PBEsol run on TlFeBr4 (Pnna) (remark: not the ground state) finished: cell volume (24 atoms) = 779.3 Å³